r²SCAN+rVV10 predicts that AsK2Sb (Amm2, no. 38) has a unit-cell volume of 271.0 Å³ and a number of formula units Z of 2.
r²SCAN+rVV10 predicts that CdSn2 (R-3m) has a unit-cell volume (hexagonal axes) of 349.1 Å³ and a number of atoms in the cell of 9.
GGA-PBEsol gives V8NiPd (Cmmm) a unit-cell volume (Z = 2) of 258.0 Å³.
r²SCAN predicts that Cu2LaNi3 (P6/mmm, no. 191) has a unit-cell volume of 86.70 Å³, a number of atoms in the cell of 6 and a volume per atom of 14.45 Å³.
PBE+D3(BJ) predicts that K2O3PbSn (C2, no. 5) has a unit-cell volume (28 atoms) of 597.6 Å³.
GGA-PBEsol predicts that In7Ni4Rh2Sn (Pm, no. 6) has a unit-cell volume (14 atoms) of 260.7 Å³.
optB88-vdW predicts that Rb3SeTaTe3 (R3m, no. 160) has a unit-cell volume (hexagonal axes) of 978.0 Å³ and a number of formula units Z of 3.
r²SCAN+D3(BJ)-ATM predicts that GaInO3 (Cmc21, no. 36) has a unit-cell volume (Z = 4) of 247.7 Å³.